Simulation summary

r2SCAN predicts that 1T-PtS₂ (No. 164) has an electronic permittivity by r2SCAN of 18.00.